{"compound": "Hf3Zr3O10Se2", "space_group": "Pc", "method": "r2SCAN", "conventional cell volume (36 atoms) [Å³]": 449.6}